Calculated properties

Task: estimate the DFT (LDA) result for CaZnSi$_2$ [R-3m].
Answer: mean Fermi velocity 7.008 10⁵ m/s

Task: estimate the MGGAC result for HfNbC$_2$ [R-3m] (+3% biaxial strain parallel to (11-20)).
Answer: mean Fermi velocity 6.480 10⁵ m/s

Task: estimate the optB88-vdW result for L1₂-ordered Pd$_3$Ag (remark: doubtful).
Answer: mean Fermi velocity 2.946 10⁵ m/s

Task: estimate the SCAN+rVV10 result for Zr$_2$TiGa [P4/mmm] (using the Zr$_2$TiSn cell parameters) (remark: doubtful).
Answer: mean Fermi velocity 2.561 10⁵ m/s

Q: What does hybrid DFT (HSE06) give for AgSn$_2$ [Fm-3m] (-1.6% biaxial strain parallel to (111)) (remark: doubtful)?
A: The mean Fermi velocity is 11.62 10⁵ m/s and the energy relative to the unstrained cell is -3.577 meV/atom.

Q: What does revTPSS give for α-VIr?
A: The mean Fermi velocity is 2.868 10⁵ m/s.

Q: What does rev-vdW-DF2 give for LaTiPd$_2$ [P4/mmm] (using the LaScPd$_2$ cell parameters) (remark: doubtful)?
A: The mean Fermi velocity is 3.009 10⁵ m/s.

Q: What does HSEsol give for TaMoW$_2$ [Fm-3m] (remark: doubtful)?
A: The mean Fermi velocity is 9.453 10⁵ m/s.

Q: What does MS2 give for RuIr$_3$ [Pm-3m] (using the FeIr$_3$ cell parameters) (remark: doubtful)?
A: The mean Fermi velocity is 7.046 10⁵ m/s.

Task: estimate the HSE12s result for ZrS [P4/nmm] (+1.6% biaxial strain parallel to (110)) (remark: doubtful).
Answer: mean Fermi velocity 4.918 10⁵ m/s